Calculated properties

Formula	Symmetry	Theory	Result
B2 RuGa	Pm-3m, no. 221	RPBE	unit cell volume (2 atoms) 28.35 Å³
hexagonal TaInS2	P6_3/mmc, no. 194	PBEsol	unit cell volume 162.8 Å³; number of atoms in the cell 8; volume per atom 20.35 Å³
tetragonal Al4PN2Sb	P-4m2, no. 115	LDA	unit cell volume 125.4 Å³; number of atoms in the cell 8; volume per atom 15.68 Å³
cubic K2LiCoCl6	Fm-3m, no. 225	r²SCAN+rVV10	unit cell volume 869.6 Å³; number of formula units Z 4; volume per atom 21.74 Å³
tetragonal Fe2NiRh	I4/mmm, no. 139	r²SCAN	unit cell volume 99.76 Å³; number of atoms in the cell 8
tetragonal KSiTe2	P-42_1c, no. 114	PBEsol	unit cell volume (32 atoms) 1163 Å³
Y3PdAl5	P-62m	r²SCAN	unit cell volume (Z = 1) 185.6 Å³
tetragonal Pt5Au4	I4/mmm, no. 139	r²SCAN+SOC	unit cell volume 290.8 Å³; number of formula units Z 2